First-principles data

tetragonal Cs₄Ge₃Br₁₀ (I4/mmm, tetragonal) / r²SCAN+rVV10 / mean Cs Bader volume: 39.2 Å^3 / mean Ge Bader volume: 16.8 Å^3 / mean Br Bader volume: 37.8 Å^3
columbite-type V₂MgO₆, Mg monovacancy, defect formation energy minimized over growth conditions / r²SCAN with HSE06 band edges / charge-state +4 formation energy (EF at the VB maximum): -0.63 eV / charge-state +3 formation energy (EF at the VB maximum): -0.06 eV / charge-state +2 formation energy (EF at the VB maximum): 0.75 eV / charge-state +1 formation energy (EF at the VB maximum): 2.18 eV / charge-state 0 formation energy (EF at the VB maximum): 3.93 eV / charge-state -2 formation energy (EF at the VB maximum): 5.69 eV
rhombohedral Gd₇O₁₂ (R-3, rhombohedral), for T = 300 K / r2SCAN / ω at 50% κph accumulation (100 nm grains): 57 cm^-1 / ω at 90% κph accumulation (100 nm grains): 143 cm^-1
interface between Rh(001) and La₂O₃(0001) (A-type sesquioxide structure) / r²SCAN+rVV10 with HSE06 band edges / Schottky barrier to the conduction band: 2.40 eV
SrMgPdSi2 (I-4m2) / r2SCAN / strontium 4d density of states at the Fermi energy per eV per strontium atom: 0.28 / palladium 4d density of states at the Fermi energy per eV per palladium atom: 0.23 / silicon 3p density of states at the Fermi energy per eV per silicon atom: 0.39
BaIr3Sn2 (P6/mmm) / r2SCAN / electric field gradient (EFG) Vzz at barium nuclei: 4.93 ×10²¹ V/m² / electric field gradient asymmetry η at the barium nucleus: 0.00 / modulus of the barium nuclear quadrupole coupling e²Qq/h: 28.1 MHz / highest ν_NQR(Ba): 14.1 MHz / electric field gradient (EFG) Vzz at tin nuclei: -14.8 ×10²¹ V/m² / electric field gradient asymmetry η at the tin nucleus: 0.00
monoclinic Hf₃Rb₄S₁₄ (C2/c, monoclinic) / HSE06 / calculated Eg: 2.85 eV
monoclinic NpPb₂K₃Te₆ (C2/m, monoclinic) / r²SCAN+rVV10 / unsigned on-site spin magnetic moment (Np, w/ SOC): 3.05 Bohr magnetons
monoclinic Zn₃PtCa₃ (C2/m, monoclinic), (001) face, Zn termination above CaPt / r2SCAN / specific surface energy: 0.81 J m⁻²
CmPoCl (Pnma) / HSE06 / calculated Eg: 1.50 eV
TiSi₂(001) [Fddd]/hexagonal Nb₂GaC(0001) interface / r²SCAN+rVV10 / work of separation: 4.66 J m⁻² / d_min (film–substrate): 2.52 Å / Φ(TiSi₂) − Φ(Nb₂GaC): -1.20 eV
tetragonal GaPd₄Ca₂Si₃ (P-4m2, tetragonal) / r2SCAN / real permittivity ε′ at 633 nm: -11 / imaginary relative permittivity (2nk) at 633 nm: 14
orthorhombic Bi₂Pd₈Sb (Immm, orthorhombic) / r2SCAN / electric field gradient (EFG) Vzz at bismuth nuclei: -16.7 ×10²¹ V/m² / electric field gradient asymmetry η at the bismuth nucleus: 0.40 / modulus of the bismuth nuclear quadrupole coupling e²Qq/h: 170 MHz / highest ν_NQR(Bi): 28.0 MHz / electric field gradient (EFG) Vzz at antimony nuclei: -5.77 ×10²¹ V/m² / electric field gradient asymmetry η at the antimony nucleus: 0.47
monoclinic NbBiO₄ (C2/c, monoclinic) / r2SCAN / hole effective mass at 8 degrees from the direction perpendicular to the bc plane: 0.68 m_0 / hole effective mass along [010]: 1.2 m_0 / hole effective mass mh* at 8° from [001]: 13 m_0
tetragonal Al₉NiRu₂Ti₄ (P4mm, tetragonal) / HSE06 / N(E) within ~0.4 eV of EF: 0.492 states/eV per atom / VRH shear modulus G: 66.91 GPa / Young's modulus (Voigt–Reuss–Hill average): 173.5 GPa / elastic stiffness constant C11: 215.1 GPa / elastic stiffness constant C12: 106.5 GPa / elastic stiffness constant C13: 108.9 GPa
L12 Rh₃Zr, (111) biaxial strain, ε = +1.2% / HSE06 / minimum optical phonon frequency ω_min at the Γ point (imaginary modes negative): 154.4 cm^-1
Na15AuMo8O32 (C2/m) / HSE06 / calculated band gap including spin-orbit coupling: 3.32 eV
rhombohedral SrNa₄Si₃O₉ (R32, rhombohedral) / r2SCAN / silicon 3p occupation number per atom: 1.0 / occupied Si 3p band centre relative to the VBM: -3.85 eV / oxygen 2p occupation number per atom: 5.2 / occupied O 2p band centre relative to the VBM: -1.98 eV
Y2Ga3Al2 (Cmcm) / r2SCAN / yttrium 4d density of states at the Fermi energy per eV per yttrium atom: 0.88 / gallium 4s density of states at the Fermi energy per eV per gallium atom: 0.076 / gallium 4p density of states at the Fermi energy per eV per gallium atom: 0.21 / aluminum 3p density of states at the Fermi energy per eV per aluminum atom: 0.40
monoclinic AlScCl₆ (C2, monoclinic), keeping the YAlCl₆ lattice / r²SCAN+D3(BJ) / minimum optical phonon frequency ω_min at the Γ point (imaginary modes negative): 86.60 cm^-1
orthorhombic Sr₂BaNa₃Sb₃ (Amm2, orthorhombic), for T = 600 K / r²SCAN+rVV10 / lattice thermal conductivity along the a axis: 1.3 W m-1 K-1 / b-axis lattice thermal conductivity: 1.0 W m-1 K-1 / c-axis lattice thermal conductivity: 1.0 W m-1 K-1
BaSi7N10 (Pc), P on Si's site, site 2a at 0.42 0.03 0.34 / HSE06 / (+/-) charge transition level above the VBM: 3.78 eV / (+/-) charge transition level below the CBM: 1.49 eV
tetragonal In₃Y₂Ba (P4/mmm, tetragonal) / r2SCAN / ħω_p (intraband, unscreened): 3.59 eV / smallest eigenvalue of the unscreened plasma frequency tensor: 2.13 eV / energy of the lowest-lying plasmon: 11.30 eV / −ε′/ε″ (633 nm): 0.11 / opaque-surface solar absorptance α_sol: 42 % / light transmittance τv of a 10 nm layer: 24 %
epsilon-Bi₂O₃, Cl-on-O substitution, 8e site (0.13, 0.06, 0.83) / r²SCAN with HSE06 band edges / number of unpaired electrons per defect of charge +1: 0.00 / number of unpaired electrons per defect of charge 0: 1 / number of unpaired electrons per defect of charge -1: 0.00